Simulation summary

Formula, Space group, Method, Result
KGaTe2, "I-42d, No. 122", HSE06, cell volume (Z = 4) 590.0 Å³
HfCo2Si2, "I4/mmm, No. 139", PBEsol, unit cell volume 129.6 Å³; number of formula units Z 2
Sc2ZnAl3, "R-3m, No. 166", LDA, unit cell volume (hexagonal axes) 298.8 Å³; number of formula units Z 3
ZnSnO2, P4mm, LDA, unit cell volume (Z = 1) 64.45 Å³; volume per atom 16.11 Å³
FeGaAl, "I4mm, No. 107", PBEsol, volume of the unit cell 74.91 Å³; number of atoms in the cell 6
Sn3Ge2Si, "I-4m2, No. 119", PBEsol, unit cell volume (12 atoms) 336.4 Å³
VPd3, "Pm-3m, No. 221", PBEsol, unit-cell volume (4 atoms) 56.53 Å³; volume per atom 14.13 Å³
ZnWF6, "R-3, No. 148", PW91, unit-cell volume (hexagonal axes) 340.8 Å³; number of atoms in the cell 24; volume per atom 14.20 Å³
CsAuCl2, "R-3m, No. 166", r2SCAN+rVV10, "cell volume (hexagonal axes, Z = 6) 794.6 Å³; volume per atom 33.11 Å³"
LiAlSi2O6, Aea2, r2SCAN, cell volume V (Z = 4) 500.4 Å³
BaGeF6, "Fm-3m, No. 225", PET-MAD-S 1.6 (machine-learned potential), conventional cell volume 681.3 Å³; number of formula units Z 4
MgPd5As, "P4/mmm, No. 123", HSE06, cell volume V 109.8 Å³; number of atoms in the cell 7; volume per atom 15.68 Å³
Cd5ZnSSe5, "R3, No. 146", Stillinger-Weber (force field), "unit cell volume (hexagonal axes, 36 atoms) 947.9 Å³"
Tm2CdS4 thiospinel, -, BEEF-vdW, unit-cell volume 1413 Å³; number of formula units Z 8
Hf3O, R-3c, rev-vdW-DF2, "conventional cell volume (hexagonal axes, Z = 6) 410.1 Å³"
Pr4N2F, "R-3m, No. 166", PBEsol, "volume of the conventional unit cell (hexagonal axes, 21 atoms) 426.9 Å³"
ilmenite-type ZnSiO3, -, r2SCAN, unit cell volume (hexagonal axes) 268.8 Å³; number of formula units Z 6; volume per atom 8.960 Å³
Cu15In8Al8RhS32, P2, r2SCANh, conventional cell volume (Z = 1) 1274 Å³
NbSi3C2Ge2, "P3m1, No. 156", rVV10, volume of the unit cell (Z = 1) 125.2 Å³
MgNiIr, "Imma, No. 74", r2SCAN, volume of the conventional unit cell (12 atoms) 173.4 Å³
Ti3B4Bi2, "Immm, No. 71", r2SCAN+rVV10, unit-cell volume (Z = 2) 257.9 Å³
InGaAl2O6, "R3, No. 146", PET-OMat-S (machine-learned potential), cell volume V (hexagonal axes) 303.6 Å³; number of atoms in the cell 30
RuRhCo2, "P4/mmm, No. 123", PBEsol, unit-cell volume 47.45 Å³; number of atoms in the cell 4
BaFe2ZrO6, "R3, No. 146", CHGNet 0.3.0 (machine-learned potential), "unit-cell volume (hexagonal axes, Z = 3) 389.8 Å³; volume per atom 12.99 Å³"
Mg4Sn2STe5, "P3m1, No. 156", PBEsol, volume of the conventional unit cell 315.5 Å³; number of formula units Z 1
Y4P3Bi, Cmmm, r2SCAN, unit cell volume (Z = 2) 398.7 Å³
CaHfN2, "P4/nmm, No. 129", HSE06, unit cell volume 125.9 Å³; number of atoms in the cell 8
Bi2LuO4F, "C2/m, No. 12", PBEsol, conventional cell volume (Z = 2) 226.5 Å³
cubic spinel ZnGa2O4, -, SevenNet-0 (machine-learned potential), cell volume V 605.3 Å³; number of atoms in the cell 56
TeBr2, "P21/c, No. 14", rev-vdW-DF2, cell volume (Z = 2) 196.1 Å³
Mg2Zn2Se3S, "Pc, No. 7", HSE06, cell volume V 381.9 Å³; number of formula units Z 2
MgCu2GeTe4, "I-4, No. 82", PET-OMat-S (machine-learned potential), cell volume (16 atoms) 467.3 Å³